Calculated properties

compound & symmetry & method & result \\
\hline
trigonal Cr$_{2}$SSe & #156 & PW91 & conventional cell volume 90.38 Å³; number of formula units Z 1; volume per atom 22.59 Å³ \\
rhombohedral SrCa$_{3}$Ag$_{6}$Al$_{2}$ & #160 & N12 & conventional cell volume (hexagonal axes) 787.6 Å³; number of formula units Z 3; volume per atom 21.88 Å³ \\
hexagonal YTeH & #194 & DFT-r2SCAN & conventional cell volume (Z = 2) 118.5 Å³ \\
MgAg7 & Fm-3m & DFT-r2SCAN & conventional cell volume (Z = 4) 555.8 Å³ \\
rhombohedral YTi$_{3}$O$_{6}$ & #146 & DFT-HSE06 & conventional cell volume (hexagonal axes) 335.3 Å³; number of formula units Z 3 \\
hexagonal Ti$_{4}$CuGaN$_{2}$ & #187 & DFT-r2SCAN & conventional cell volume 101.1 Å³; number of atoms in the cell 8; volume per atom 12.64 Å³ \\
rhombohedral ordered Ge$_{1.5}$Si$_{1.5}$C$_{2}$ & #160 & DFT-r2SCAN & conventional cell volume (hexagonal axes) 398.5 Å³; number of atoms in the cell 30 \\
triclinic C$_{16}$H$_{26}$NiO$_{2}$S$_{4}$ & #2 & r2SCAN+rVV10 & conventional cell volume (Z = 1) 466.0 Å³ \\